Calculated properties

tetragonal Cl$_4$CsKPb (space group I4mm) / r2SCAN+rVV10 / distance to the convex hull 83 meV per atom / crystal binding energy relative to isolated atoms 3.32 eV atom⁻¹ / density 3.37 g/cc / heat of formation with spin-orbit effects included -1.841 eV atom⁻¹
orthorhombic Ba$_7$Ge$_3$N$_2$ (space group Cmmm) / DFT (r2SCAN) / main component V$_{zz}$ of the EFG tensor at N 0.10 ×10²¹ V/m² / η$_Q$(N) 0.26 / N NQCC (absolute value) 0.051 MHz / maximum nitrogen nuclear quadrupole resonance (NQR) frequency 0.041 MHz
rhombohedral ordered Zr$_{0.75}$Ti$_{0.25}$N(0001) surface (space group R$\bar{3}$m), a half layer of Ti termination above N / DFT (r2SCAN) / surface energy σ 2.8 J m-2
monoclinic Li$_2$Na$_2$O$_4$Tc (space group C2/m) / DFT (r2SCAN) / shortest Li–O distance 1.91 Å / shortest Tc–O distance 2.02 Å / shortest Na–O distance 2.30 Å
trigonal SeTl$_2$ (space group P31m) / HSE06+D3 / calculated direct band gap 1.33 eV / calculated band-gap energy (incl. SOC) 0.87 eV / density 9.14 g/cc / formation energy with respect to competing phases -42 meV per atom; vs experiment: SeTl2 (tetragonal, P4/n): density = 9.05 g/cm³
YSc2In2N5 (space group I4/mmm), (110) surface, 7.0 Å film / DFT (r2SCAN) / mean distance to the closest neighbouring atom 2.252 Å / film thickness t from the outermost nuclear positions 4.910 Å / shortest interatomic distance 2.167 Å
C4H4CoN2O6V2 (space group C2/c) / r2SCAN+rVV10 shifted to the HSE06 gap / direct-transition absorption onset at α = 1 × 10⁴ cm⁻¹ 3.07 eV / calculated offset of the absorption onset above the band gap 0.09 eV / direct-transition absorption onset at α = 10 × 10⁴ cm⁻¹ 3.35 eV / direct-transition absorption coefficient α(589 nm) 0.00 per μm / photovoltaic efficiency limit of a 0.5 μm film from direct optical transitions 3.7 %
triclinic ordered Mg$_{0.5}$Hg$_{0.5}$SnAs$_{0.5}$P$_{1.5}$ (space group P1) / DFT (r2SCAN) / density 5.055 g/cc / mean distance to the closest neighbouring atom 2.543 Å / unit-cell parameter a 5.939 Å / cell parameter along the b axis 5.981 Å / cell length c 7.179 Å / average distance d$_{avg}$ from As to the 4 nearest atoms 2.625 Å
PdSiSe3 (space group C2/m) / DFT (r2SCAN) / density 3.94 g/cc / formation energy with respect to competing phases 172 meV per atom / crystal binding energy relative to isolated atoms 3.57 eV atom⁻¹
monoclinic Cu$_3$La$_3$P$_4$ (space group C2/m), treated as non-magnetic / DFT (r2SCAN) / E$_f$ -1.1 eV atom⁻¹
dolomite-type B$_2$BaO$_6$Ti, electron trapped by its own lattice distortion / DFT (r2SCAN) (remark: The perfect crystal gains by a distortion that a defect or a carrier set off in another calculation, so it is probably unstable at 0 K, and these numbers are for the undistorted form) / trapping energy E$_{trap}$ 0.65 eV / depth of the level below the bottom of the conduction band 1.53 eV / lattice distortion energy 0.88 eV / hopping energy barrier E$_{hop}$ 0.16 eV
rhombohedral BiSn$_2$ (space group R$\bar{3}$m) / DFT (r2SCAN) / bulk modulus B$_0$ 32 GPa
tetragonal FS$_2$SbSr (space group P4/nmm) / HSE06+D3 / E$_f$ -1.9 eV atom⁻¹
monoclinic AuBr$_4$Tl (space group C2/m), freestanding sheet, 1L nanosheet / rVV10 / energy of cleavage 0.3 J m-2
cubic Mg$_4$N$_{12}$P$_6$S (space group I$\bar{4}$3m), $\mathrm{V_{N}}$ defect / r2SCAN with HSE06 band edges / transition level ε(3+/+) measured from the VBM 0.57 eV / transition level ε(3+/+) measured down from the CBM 5.78 eV / transition level ε(+/0) measured from the VBM 3.14 eV / transition level ε(+/0) measured down from the CBM 3.21 eV / transition level ε(0/-) measured from the VBM 3.35 eV / transition level ε(0/-) measured down from the CBM 3.00 eV
trigonal F$_6$InNiTl (space group P312) / CHGNet 0.3.0 (machine-learned potential) / bulk modulus B$_0$ 33 GPa
tetragonal Ag$_3$Pt (space group P4/mmm) / DFT (r2SCAN) / reflectance at a wavelength of 450 nm 56 % / reflectance at a wavelength of 550 nm 65 % / reflectance at a wavelength of 633 nm 67 % / reflectance at a wavelength of 650 nm 68 %
film of Tm on ZnTe (110) / DFT (r2SCAN) / specific interfacial energy -2.15 J m-2
Pd5Cu2Te (space group I4/mmm) / DFT (r2SCAN) / main component V$_{zz}$ of the EFG tensor at Cu 3.22 ×10²¹ V/m² / η$_Q$(Cu) 0.41 / Cu NQCC (absolute value) 17.1 MHz / maximum copper nuclear quadrupole resonance (NQR) frequency 8.79 MHz / main component V$_{zz}$ of the EFG tensor at Te -6.76 ×10²¹ V/m² / η$_Q$(Te) 0.00
trigonal Cd$_3$S$_5$TeZn$_3$ (space group P3m1) / DFT-PBEsol / second-order elastic constant C$_{44}$ 13.85 GPa / Poisson's ratio (Voigt–Reuss–Hill average) 0.359 / speed of sound (longitudinal, polycrystalline) 4.212 km s⁻¹ / S-wave velocity of the polycrystalline material 1.975 km s⁻¹ / θ$_D$ from the mean sound velocity 232.1 K
tetragonal Cr$_2$O$_7$Y$_2$ (space group I4$_1$/a) / r2SCAN+U / valence-band hole effective mass within the ab plane 2.7 m₀ / effective mass of holes in the c direction 7.0 m₀
tetragonal Pd$_7$Zn (space group I4/mmm) / DFT (r2SCAN) / optical absorption per unit volume of a small spherical particle in water between 400 and 700 nm 16 μm²/μm³ / optical absorption per unit volume of a small spherical particle in water between 700 and 1350 nm 3.4 μm²/μm³
YSc2Ni9 (space group R-3m) / DFT (r2SCAN) / plasma frequency ω$_p$ 2.80 eV / √⟨v_F²⟩ 2.20 ×10⁵ m/s / λ × ρ$_0$ 16.2 ×10⁻¹⁶ Ω m² / minimum plasma energy ħω_p 2.37 eV / maximum plasma frequency 2.99 eV / ρλ along the most favorable axis 14.4 ×10⁻¹⁶ Ω m²
hexagonal As$_2$GeO$_7$ (space group P6$_3$/m) / hybrid DFT (HSE06) / E$_f$ -1.3 eV atom⁻¹
Si-I, $\mathrm{Fe_{i}}$–$\mathrm{Au_{Si}}$ / hybrid DFT (HSE06) / spin magnetic moment in the +1 charge state 2 Bohr magnetons
trigonal As$_3$In$_6$NP$_2$ (space group P3m1) / LC-ωPBE / calculated band-gap energy 3.9 eV
orthorhombic ILuS (space group Pmmn) / r2SCAN+rVV10 / m$_h$* along a 0.30 m₀ / effective mass of holes in the c direction 1.2 m₀ / effective mass of holes in the b direction 1.2 m₀
tetragonal AuSr$_4$Zn (space group P4/mmm) / DFT (r2SCAN) / volume per atom 38 Å^3/atom
rhombohedral NiO$_6$Sc$_2$Sn (space group R3) / r2SCAN+U / mean Ni spin moment together with the spin it induces in its surroundings 2 Bohr magnetons
triclinic CoI$_7$TiY (space group P$\bar{1}$) / r2SCAN+U+rVV10 / E$_f$ -1.0 eV atom⁻¹
P42/nmc Nb4O5(100) on P4mm BaTiO3(110) / r2SCAN+rVV10 with HSE06 band edges (remark: this method failed a lab check: a barrier's change between two metals on one substrate) / n-type SBH 0.0504 eV / p-type SBH 3.23 eV
Cs3RbSe2 (space group Ibam) / SevenNet-0+D3(BJ) (machine-learned potential) / arithmetic mean of the Voigt and Reuss shear moduli 4.87 GPa / E$_{VRH}$ 13.09 GPa / frequency of the highest optical mode at Γ in the computed cell 92.17 1/cm / ΔE relative to the P$\bar{4}$m2 configuration -3.219 meV per atom / Poisson's ratio (Voigt–Reuss–Hill average) 0.343 / speed of sound (longitudinal, polycrystalline) 2.340 km s⁻¹